DFT results

compound & symmetry & method & remark & result \\
\hline
CuCr5Se8 & F-43m & PBEsol & - & cell volume (Z = 4) 1103 Å³; volume per atom 19.69 Å³ \\
SiGeS₄ & P2₁ & LDA & - & unit cell volume 262.3 Å³; number of formula units Z 2 \\
BeZnBr₄ & I222 & rVV10 & - & unit cell volume 339.8 Å³; number of atoms in the cell 12; volume per atom 28.31 Å³ \\
CuFeF₆ & P4₂nm & r2SCAN & - & unit cell volume (Z = 2) 190.7 Å³ \\
Zn₃GaO₄ & I4̄2m & r2SCAN & - & cell volume (Z = 2) 194.0 Å³; volume per atom 12.12 Å³ \\
Cs₂InSbI₆ & Fm3̄m & PBEsol & - & cell volume V (Z = 4) 1827 Å³ \\
AgSnF6 & P-1 & r2SCAN & - & unit cell volume 116.2 Å³; number of formula units Z 1; volume per atom 14.53 Å³ \\
Ti₂PdSi₂ & P4/mbm & MS-B86bl & - & cell volume V (10 atoms) 147.9 Å³ \\
WMnCo₂P₂ & Pmn2₁ & MACE-MPA-0 (machine-learned potential) & - & unit cell volume (12 atoms) 139.0 Å³; volume per atom 11.58 Å³ \\
AuRhS₂ & R3̄m & PBEsol & - & cell volume V (hexagonal axes, Z = 3) 221.9 Å³; volume per atom 18.49 Å³ \\
SiGeN₂O & P2₁ & PBEsol & - & unit-cell volume 128.9 Å³; number of formula units Z 2 \\
Zr3C & R-3m & r2SCAN & - & volume of the conventional unit cell (hexagonal axes) 226.6 Å³; number of formula units Z 3; volume per atom 18.88 Å³ \\
NaCrGe2O6 & C2/c & r2SCAN+U & - & conventional cell volume 457.2 Å³; number of formula units Z 4 \\
BaAl₂Te₄ & P4/nbm & LDA & - & unit cell volume 459.0 Å³; number of formula units Z 2 \\
HoLuPt & P-62m & PBE & - & cell volume (Z = 3) 217.2 Å³ \\
Ta₃Nb₄ & I4/mmm & r2SCAN & - & unit cell volume (Z = 2) 252.6 Å³ \\
LiBC3 & Cmmm & PBEsol & - & volume of the conventional unit cell 171.4 Å³; number of formula units Z 4 \\
RuNiSi₄ & P4/mmm & PBE & - & conventional cell volume 85.54 Å³; number of atoms in the cell 6; volume per atom 14.26 Å³ \\
Ti4Fe & I4/m & r2SCAN & - & unit cell volume 155.4 Å³; number of atoms in the cell 10 \\
Al₄PAs₃ & P3m1 & PBE & - & cell volume 182.5 Å³; number of formula units Z 1 \\
TiICl₂ & C2/m & r2SCAN+rVV10 & - & unit cell volume (16 atoms) 450.1 Å³ \\
SrO₂ & Cmcm & r2SCAN & - & conventional cell volume 208.5 Å³; number of formula units Z 4 \\
Co₂Au₅Si & Pbam & r2SCAN & - & unit cell volume (16 atoms) 254.2 Å³ \\
BaAg₂SiS₄ & I222 & r2SCAN+rVV10 & - & volume of the conventional unit cell (Z = 2) 362.2 Å³; volume per atom 22.64 Å³ \\
GaAl₂Sb₃ & Cc & r2SCAN+rVV10 & - & volume of the conventional unit cell (24 atoms) 694.8 Å³ \\
TlCuSe2 & I-42d & r2SCAN+rVV10 & - & unit-cell volume (Z = 4) 404.0 Å³; volume per atom 25.25 Å³ \\
Cu₁₁O₂(AsO₄)₆ & P1̄ & r2SCAN+U & - & unit cell volume 488.9 Å³; number of formula units Z 1; volume per atom 11.37 Å³ \\
Y₂Pt₂Sn & Immm & r2SCAN+rVV10 & - & cell volume 216.9 Å³; number of atoms in the cell 10 \\
ZrTa₂Si₉C₁₂ & P31m & PBEsol & - & unit-cell volume 275.6 Å³; number of atoms in the cell 24; volume per atom 11.48 Å³ \\
C15 TiCo₂ & - & r2SCAN & - & cell volume 284.7 Å³; number of formula units Z 8 \\
BaAgZn₂ & R3m & PBEsol & - & unit-cell volume (hexagonal axes) 296.3 Å³; number of atoms in the cell 12 \\
CoNiGa2 & P4/mmm & HSE06 & doubtful & unit-cell volume (Z = 1) 48.99 Å³; volume per atom 12.25 Å³ \\